First-principles data

[DFT (LDA)] ordered In0.5Ga0.5Se (Cm): volume of the conventional unit cell = 185.5 Å³, number of atoms in the cell = 8
[r2SCAN+rVV10] rock-salt NaF (Fm-3m): volume of the conventional unit cell (8 atoms) = 94.26 Å³
[MACE-MPA-0 (machine-learned potential)] CoCu (P-6m2): volume of the conventional unit cell (2 atoms) = 22.88 Å³
[DFT (PBEsol)] W2CSi (Pmm2): volume of the conventional unit cell (4 atoms) = 51.65 Å³
[MACE-MPA-0 (machine-learned potential)] TaNbN2 (P-6): volume of the conventional unit cell = 136.2 Å³, number of atoms in the cell = 12, volume per atom = 11.35 Å³
[MACE-MPA-0 (machine-learned potential)] InO6Pb2Ta (I4/m): volume of the conventional unit cell = 283.2 Å³, number of formula units Z = 2, volume per atom = 14.16 Å³
[hybrid DFT (HSE06)] HgSnYb (P63mc): volume of the conventional unit cell = 158.5 Å³, number of formula units Z = 2, volume per atom = 26.42 Å³
[DFT (r2SCAN)] LaMg5Y2 (I4/mmm): volume of the conventional unit cell = 434.9 Å³, number of atoms in the cell = 16
[revPBE+D3] Mg2CdHgI8 (Pm): volume of the conventional unit cell = 484.1 Å³, number of atoms in the cell = 12
[DFT (PBEsol)] chalcopyrite BCuSe2: volume of the conventional unit cell (16 atoms) = 265.7 Å³
[AM05] BiO6Pb2Sc (Fm-3m): volume of the conventional unit cell (Z = 4) = 564.9 Å³
[DFT (r2SCAN)] Bi2O5Zr (Cmc21): volume of the conventional unit cell (32 atoms) = 533.7 Å³